First-principles data

compound; symmetry; experimental value; method; result
trigonal CeCl6MgTl; P-31c, #163; -; r²SCAN+U; "energy above hull 47 meV/atom; density 3.40 g/cm³"
monoclinic Cl6PdTl; C2/m, #12; -; r²SCAN+rVV10; "energy above hull 60 meV/atom; cohesive energy 2.57 eV/atom; density 4.45 g/cm³; formation energy with spin-orbit coupling -0.729 eV/atom"
triclinic C9H7IN2O; P-1, #2; -; r²SCAN+rVV10; "energy above hull 289 meV/atom; cohesive energy 5.04 eV/atom; density 2.08 g/cm³; formation energy with spin-orbit coupling -0.061 eV/atom"
orthorhombic CeCuS3Tl; Cmcm, #63; -; r²SCAN; "energy above hull 0.0 meV/atom; cohesive energy 4.43 eV/atom; density 5.74 g/cm³; formation energy with spin-orbit coupling -1.267 eV/atom"
C9H15F3O3; P63; -; r²SCAN+rVV10; "energy above hull 264 meV/atom; cohesive energy 4.34 eV/atom; density 1.51 g/cm³"
monoclinic MgNb2Se4; C2/m, #12; -; r²SCAN; "energy above hull 35 meV/atom; cohesive energy 4.66 eV/atom; density 5.98 g/cm³"
tetragonal CuF6MgPd; P42nm, #102; -; r²SCAN; "energy above hull 39 meV/atom; cohesive energy 3.99 eV/atom; density 4.74 g/cm³"
monoclinic Cl6InMn; C2, #5; -; r²SCAN+U+rVV10; "energy above hull 17 meV/atom; density 3.21 g/cm³"
C6H6Cl2N4O2; P-1; -; r²SCAN+rVV10; "energy above hull 253 meV/atom; cohesive energy 4.68 eV/atom; density 1.73 g/cm³"
Cs2NaCrCl6; P-3m1; -; r²SCAN+U+rVV10; "energy above hull 15 meV/atom; density 3.27 g/cm³"
rhombohedral HRbS; R3m, #160; -; r²SCAN+rVV10; "energy above hull 16 meV/atom; cohesive energy 2.99 eV/atom; density 2.57 g/cm³"
triclinic C12H20Cl2CuN4O12; P-1, #2; -; r²SCAN+rVV10; "energy above hull 672 meV/atom; cohesive energy 4.05 eV/atom; density 1.91 g/cm³"
triclinic O24P6Ta3Ti; P1, #1; -; r²SCAN+U; "energy above hull 0.0 meV/atom; density 3.98 g/cm³; formation energy with spin-orbit coupling -2.826 eV/atom"
tetragonal BrLaO; P4/nmm, #129; density 6.11 g/cm³ (PbFCl type, X-ray density from lattice constants, X-ray diffraction); r²SCAN; "energy above hull 0.0 meV/atom; cohesive energy 6.00 eV/atom; density 5.94 g/cm³"
rhombohedral GaI2In; R-3m, #166; -; r²SCAN+rVV10; "energy above hull 106 meV/atom; cohesive energy 2.51 eV/atom; density 4.87 g/cm³; formation energy with spin-orbit coupling -0.349 eV/atom"
RbFeSeS; Immm; -; r²SCAN+rVV10; "energy above hull 20 meV/atom; cohesive energy 3.86 eV/atom; density 3.79 g/cm³"
double perovskite La2NaO6Os; -; -; r²SCAN; "energy above hull 0.0 meV/atom; cohesive energy 6.06 eV/atom; density 7.24 g/cm³; formation energy with spin-orbit coupling -2.656 eV/atom"
tetragonal Cl5Fr2Pd; P4/mmm, #123; -; r²SCAN+rVV10; "energy above hull 0.0 meV/atom; density 4.53 g/cm³"
rhombohedral LuN2Sc; R-3m, #166; -; r²SCAN; "energy above hull 22 meV/atom; cohesive energy 6.59 eV/atom; density 8.35 g/cm³"
CdTaSbO6; P-31c; -; r²SCAN; "energy above hull 58 meV/atom; cohesive energy 5.27 eV/atom; density 7.33 g/cm³; formation energy with spin-orbit coupling -2.082 eV/atom"
trigonal C2Na2Pd; P-3m1, #164; -; r²SCAN; "energy above hull 23 meV/atom; cohesive energy 4.33 eV/atom; density 3.27 g/cm³"
monoclinic Ca2O6RuSc; P21/c, #14; -; r²SCAN; "energy above hull 0.0 meV/atom; cohesive energy 5.92 eV/atom; density 4.52 g/cm³"
monoclinic AlBiS3; P21/c, #14; -; r²SCAN+rVV10; "energy above hull 51 meV/atom; cohesive energy 3.91 eV/atom; density 4.67 g/cm³; formation energy with spin-orbit coupling -0.747 eV/atom"
Ba2Ag2NpS5; C2/m; -; r²SCAN+rVV10; "energy above hull 0.0 meV/atom; cohesive energy 4.76 eV/atom; density 5.88 g/cm³; formation energy with spin-orbit coupling -1.629 eV/atom"